Computed values

1. Ba2MoF8 in C2/m: r2SCAN+U shifted to the HSE06 gap refractive index at 589 nm (along b) 1.52, refractive index at 589 nm (at 41° from c) 1.55, refractive index at 589 nm (at 22° from a) 1.58
2. Cr2InAs3 in Pmm2: r2SCAN+rVV10 density 6.05 g/cm³, energy above competing phases 70 meV/atom, cohesive energy 3.54 eV/atom, states at Fermi level 0.13 per eV per atom
3. Sr2CaPt4Ga3 in P-4m2: DFT-r2SCAN lattice constant a 4.324 Å, lattice constant c 11.25 Å
4. KB4O6F in Cc: r2SCAN shifted to the HSE06 gap refractive index at long wavelengths 1.50, electronic permittivity 2.24, refractive index at 589 nm 1.51, birefringence at long wavelengths 0.104, birefringence at 589 nm 0.107, Abbe number 87
5. Ba3SrGa in C2/m: DFT-r2SCAN volume 53.6 Å³/atom
6. ScSbFe2O6 in R3, on the lattice of ScSbNi2O6: DFT-PBEsol lowest optical phonon at the zone centre (negative if imaginary) 131.3 cm⁻¹
7. SrNi2Ge in R-3m: AM05 (remark: doubtful: it includes the strain energy of another functional's geometry) energy of formation -0.38 eV/atom
8. Y8RuCu2 in C2/m: DFT-r2SCAN shear modulus 23.6 GPa, Young's modulus 62.2 GPa, Poisson ratio 0.32, density 5.50 g/cm³, hydrostatic bulk modulus 57.1 GPa, universal anisotropy index 0.75
9. sinoite (Si2N2O), defect pair of interstitial H and a N vacancy defect (H_{i}–v_{N}): DFT-HSE06 (remark: v_N–H_i can rearrange into a lower defect; v_N can rearrange into a lower defect) binding energy (positive if they attract) (v_N(+1) + H_i(+1) → v_N–H_i(+2)) -0.15 eV, binding energy (positive if they attract) (v_N(-1) + H_i(-1) → v_N–H_i(-2)) 0.40 eV
10. C15H10CsNO5 in P2_1: r2SCAN+rVV10 elastic constant (C11) 23.3 GPa, elastic constant (C12) 13.3 GPa, elastic constant (C13) 19.8 GPa, elastic constant (C22) 27.2 GPa, elastic constant (C23) 14.7 GPa, elastic constant (C33) 34.8 GPa
11. Mn2GeSe4 olivine: DFT-r2SCAN isochoric specific heat at 298 K 0.334 J/(g K)
12. C4H6DyFO6 (110) surface in C2/m, top layer O, then DyHO: r2SCAN+rVV10 (remark: 4f levels left out) tensile surface stress averaged over directions 0.2 N/m